Formula & Symmetry & Theory & Phonon-limited resistivity at 300 K along the best direction in r2SCAN, with any correction for spin-orbit coupling [μΩ cm] \\
\hline
LiSc5Zr3N9 & Fmm2 & DFT (r2SCAN) & 16.77 \\